Simulation summary

We ran r2SCAN+rVV10 on BaSrNI [P2/m] and found that its cell volume is 233.1 Å³ and its number of formula units Z is 2. We ran PBEsol on Nb4Ta3Mo2 [P-3m1] and found that its volume of the conventional unit cell is 152.8 Å³, its number of atoms in the cell is 9 and its volume per atom is 16.98 Å³.